Simulation summary

Ba₃Co₁₀O₁₇ (R-3m, rhombohedral) / a learned potential, on slabs that it relaxed and DFT didn't / mean surface energy γ of the equilibrium morphology (slabs relaxed by ML force field, not by DFT): 1.24 J/m2 / relative area of the predominant {hkl} family on the equilibrium crystal shape (ECS), from MLIP-optimized slabs without DFT reoptimization: 31 % / Wulff shape flatness (MLIP-relaxed slabs, no DFT relaxation): 1.47 / equilibrium morphology elongation (slabs optimised with an ML potential, not with DFT): 1 / ECS sphericity from MLFF-relaxed slabs without DFT relaxation: 0.92